Simulation summary

Compound	Symmetry	System	Theory	Remark	Result
Zn3Sn	P-1	-	r²SCAN	-	smallest zinc–zinc separation d_min 2.53 angstrom; first-neighbor distance r(Zn–Sn) 2.78 angstrom
In₂Al₄PSb₅	P3m1	-	B1WC	-	photon energy at which the absorption coefficient reaches 10 μm⁻¹ 2.679 eV; reflectivity R(λ = 589 nm) 32.58 %; 589 nm refractive index 3.652; optical constant k at λ = 589 nm 0.169; 193 nm refractive index 1.091; optical constant k at λ = 193 nm 2.546
HfZrMoPt	F4̄3m	-	r²SCAN	-	optical reflectivity R at 450 nm 50 %; optical reflectivity R at 550 nm 54 %; optical reflectivity R at 633 nm 59 %; optical reflectivity R at 650 nm 59 %
LaPd₄Cu₂	I4/mmm	-	r²SCAN	-	La 5d orbital occupancy per atom 2.1; occupied La 5d band center relative to the Fermi level -3.14 eV; La 4f orbital occupancy per atom 0.2; occupied La 4f band center relative to the Fermi level -2.46 eV; Pd 4d orbital occupancy per atom 9.4; occupied Pd 4d band center relative to the Fermi level -2.80 eV
Sc₆MnCo₅	Immm	-	r²SCAN	-	Sc-3d N(EF) per eV per Sc atom 0.31; Mn-3d N(EF) per eV per Mn atom 0.091; Co-3d N(EF) per eV per Co atom 0.14
Ba₆Pt₂IBr₃	C2/m	-	r2SCAN+rVV10	-	volume 37 Å3/atom
CaAg₂In	Fm3̄m	-	r²SCAN	without LO-TO splitting	ω_max(Γ) 197 cm⁻¹
CoNi₃Al₂	P4mm	-	LDA (VWN)	-	total magnetic moment per atom 0.1 μB/atom
La₃Au₃Al	C2/m	-	r²SCAN	-	first-neighbor distance r(Au–Al) 2.54 angstrom; smallest gold–gold separation d_min 3.02 angstrom; first-neighbor distance r(La–Au) 3.17 angstrom
YScCu2O2TeSe	Imm2	-	GGA-PBEsol	doubtful	hole conductivity effective mass (directional harmonic mean) 0.471 m_0
SrBiS₂F	P4/nmm	Bi vacancy, in the growth that favours it most	r2SCAN+rVV10 with HSE06 band edges	By its imaginary polar vibration the perfect crystal would distort at 0 K, and these numbers are for the undistorted form	E_f(q = -3, EF = E_VBM) 4.18 eV
Mg₂ZnMoO₆	R3	-	r²SCAN	signs depend on the cell's orientation	d31 (SHG) 8.55 pm/V; d22 (SHG) 3.53 pm/V; d11 (SHG) -1.72 pm/V; d33 (SHG) -1.02 pm/V